## Na2Li4PSb (Pmm2)
r2SCAN results
cell volume: 164.9 Å³
number of atoms in the cell: 8